Within r²SCAN+rVV10, 1T-titanium diselenide is found to have a Ti-site Vzz of -2.25 ×10²¹ V/m², an EFG asymmetry parameter η at the Ti site of 0.00, a size of the Ti NMR quadrupolar coupling CQ of 13.4 MHz, a highest Ti NQR frequency of 2.88 MHz, a Se-site Vzz of -3.56 ×10²¹ V/m² and an EFG asymmetry parameter η at the Se site of 0.00.
Within HSE06+D3, As2CaIn4Sb2Sr (space group P21/m, monoclinic) is found to have a theoretical minimum direct band gap of 0.46 eV and a density of 5.68 g/cm3.
Bi2HfZr6 (space group P-62m, hexagonal) was studied in DFT (r2SCAN), where its Bi 6p electron count per atom (filled states) equals 3.7 and its Bi 6p-band center vs. EF (occupied states) equals -3.58 eV.
Within r²SCAN+rVV10, R-3m NaInS2(10-14) on P-43m Cu3VSe4(100) is found to have a closest atomic contact across the interface of 2.16 Å.
S2ScTl (space group P63/mmc, hexagonal) was studied in DFT (r2SCAN), where its C11 equals 99.5 GPa, its C12 equals 32.7 GPa, its C13 equals 31.9 GPa, its C33 equals 109 GPa and its C44 equals 26.8 GPa.
A random alloy of CaSn0.5Ru0.5O3 (space group Pnma, orthorhombic) was studied in DFT (r2SCAN), where its ΔE_mix equals 23.7 meV/atom, its solid-solution interaction parameter W equals 0.473 eV per shared site, its net magnetic spin moment μ_spin equals 0.20 μ_B/atom, its density equals 5.54 g/cm3 and its volume expansion relative to Vegard's rule equals 0.2 %.
Within DFT (r2SCAN), InPt9Ta2 (space group P4/mmm, tetragonal) is found to have an imaginary part of the interband dielectric function at 0.5 eV of 22, an imaginary part of the interband dielectric function at 0.75 eV of 21, an imaginary part of the interband dielectric function at 1 eV of 25, an imaginary part of the interband dielectric function at 1.25 eV of 39, an imaginary part of the interband dielectric function at 1.5 eV of 34 and an imaginary part of the interband dielectric function at 2 eV of 30.
Rb2KTlI4 (space group P2/m) was studied in DFT (r2SCAN), where its lowest q = 0 optical phonon frequency ν_opt (minus sign if imaginary) equals 23.41 1/cm, its relative permittivity εr (electronic contribution, averaged over directions) equals 3.127 and its static refractive index n(0) averaged over directions equals 1.768.
Y2Rh12Sb7 (space group P-3) was studied in DFT (r2SCAN), where its D(EF) equals 0.74 per eV per atom.
Sr3InSn3 (space group C2/m) was studied in DFT (r2SCAN), where its N(EF) with SOC equals 0.29 per eV per atom.
Within DFT (r2SCAN), PdSnTi2 (space group I4/mmm, tetragonal) is found to have a ΔEf of -0.5 eV/atom.
Within r²SCAN+rVV10, FeInIrS5 (space group Cc) is found to have a magnetic moment per atom of 0.0 μ_B/atom.
GeSbSe (space group C2/m, monoclinic) was studied in r²SCAN+rVV10 (remark: doubtful: the gap is so narrow that the bands may be inverted), where its electron effective mass m* equals 0.47 mₑ.
a-GeSbTe (atomic ratio Ge:Sb:Te = 39:27:34) was studied in r²SCAN+rVV10 (remark: a learned potential made the glass), where its density equals 5.748 g/cm3, its Young's modulus (Y) equals 35.035 GPa, its average number of nearest neighbors per atom equals 3.170, its mean bond length equals 2.716 Å and its per-atom formation energy equals 0.095 eV/atom.
Holes in Bi2ClO4Tm (space group P4/mmm, tetragonal) was studied in hybrid DFT (HSE06), where its maximum power factor per unit relaxation time (PF/τ) for Seebeck magnitudes ≥ 100 μV/K at 300 K equals 9.7 ×10¹⁰ W/(m K² s).
F-43m GaSb(110) on Fm-3m RbH(110), fit 3 was studied in r²SCAN+rVV10, where its interface separation energy equals 0.981 J/m^2, its closest atomic contact across the interface equals 1.66 Å and its interface dipole potential equals 3.79 eV.
Fe3Ti2 (space group I4/mmm, tetragonal) was studied in DFT (r2SCAN), where its average Bader volume of Ti equals 10.0 Å³ and its average Bader volume of Fe equals 15.1 Å³.
Within DFT (PBEsol), C4HfTa3 (space group Pm-3m, cubic) is found to have a ΔEf of -0.8 eV/atom.
Within DFT (r2SCAN), Hf2IrPd (space group C2/m, monoclinic) is found to have a bulk modulus B0 of 165 GPa.
Fm-3m NdSb(100) on Fd-3m Lu2Ti2O7(100) was studied in r²SCAN+rVV10 with HSE06 band edges (remark: this method failed a lab check: a barrier's change between two metals on one substrate; 4f levels left out), where its φBn equals 0.80 eV and its φBp equals 3.47 eV.
Within r²SCAN + SOC, Ag4Hg3Se9Sn2 (space group P1, triclinic) (remark: The undoped crystal's own electrons and holes change the coefficient by 10 μV/K or more up to 10¹⁸ per cm³ at 600 K and up to 10¹⁹ at 900 K, and the second set's often at heavier doping and lower temperature too. Those values, of which some even have their sign reversed, hang on the gap, and on giving electrons and holes the same relaxation time. r2SCAN usually makes a gap too narrow. HSE06 gives these bands a gap of 0.95 eV) is found to have an intrinsic Seebeck coefficient at 300 K with DOS scattering of -860 μV/K, an intrinsic Seebeck coefficient at 600 K with DOS scattering of -422 μV/K and an intrinsic Seebeck coefficient at 900 K with DOS scattering of -271 μV/K.
Within DFT (r2SCAN), HfMnSi (space group P-62m, hexagonal) (remark: metallic, and in good metals electrons carry most of the heat) is found to have a ratio of bulk to shear moduli (K/G) of 1.46, a compressional wave velocity of 5.40 km s⁻¹, a vt of 3.23 km s⁻¹, a Debye sound velocity vD of 3.57 km s⁻¹, a Debye temperature θD of 425 K and a minimal lattice thermal conductivity (k_min) of 1.1 W m-1 K-1.
Within hybrid DFT (HSE06), Ga2Ge2Se5 (space group Pna21, orthorhombic) is found to have a theoretical band gap of 2.3 eV.
Within r²SCAN+rVV10 shifted to the HSE06 gap, FrH2Rb (space group P4/mmm, tetragonal) is found to have a direct optical absorption onset E_onset at 1 μm⁻¹ of 3.16 eV, a theoretical absorption onset relative to the band gap of 0.37 eV, a direct optical absorption onset E_onset at 10 μm⁻¹ of 3.79 eV, a direct absorption coefficient at 589 nm of 0.00 per μm and a η_max of an ideal 0.5 μm thick solar cell (direct transitions only) of 4.5 %.
Within r²SCAN+rVV10, a film of tetragonal AlGaAs2(001) [zincblende (100)] on cubic LiH(100) is found to have an interface separation energy of 0.576 J/m^2, a closest atomic contact across the interface of 1.80 Å and an interface dipole potential of 1.49 eV.
Within r²SCAN+rVV10, As2Cs2LiLu (space group Ibam, orthorhombic) is found to have a density of states effective mass for electrons of 0.60 mₑ, an electron effective density of states (Nc) at 300 K of 1.2e+19 cm⁻³, a CB1–CB2 separation of 0.43 eV, a mh of 0.97 mₑ, a density of states effective mass of holes of 1.8 mₑ and a Nv at 300 K of 6.2e+19 cm⁻³.
Al2PdPt (space group Fm-3m, cubic) was studied in AM05, where its lowest q = 0 optical phonon frequency ν_opt (minus sign if imaginary) equals 107.8 1/cm.
Within DFT (r2SCAN), the (110) surface of Mg3Ta2Al18 (space group Fd-3m) (ending in Mg2Al0.5 (out of Mg2TaAl4) over 3 Al) is found to have a vacuum work function of 4.1 eV.
Ho5N6Y (space group C2/m, monoclinic) was studied in DFT (r2SCAN), where its density of states effective mass for electrons equals 0.58 mₑ, its electron effective density of states (Nc) at 300 K equals 1.1e+19 cm⁻³, its CB1–CB2 separation equals 1.55 eV, its mh equals 0.50 mₑ, its density of states effective mass of holes equals 1.2 mₑ and its Nv at 300 K equals 3.2e+19 cm⁻³.
Within DFT (r2SCAN), Re2P5 (space group P-1) is found to have a density of states effective mass for electrons of 3.7 mₑ, an electron effective density of states (Nc) at 300 K of 1.8e+20 cm⁻³, a CB1–CB2 separation of 0.13 eV, a mh of 0.89 mₑ, a density of states effective mass of holes of 0.86 mₑ and a Nv at 300 K of 2e+19 cm⁻³.
HfMo2O5 (space group Cmcm, orthorhombic) was studied in r²SCAN+U, where its magnetic moment per atom equals 0.0 μ_B/atom.
Within DFT (r2SCAN), Al3BaNi2 (space group Cmcm, orthorhombic) is found to have a bulk modulus B0 of 90 GPa.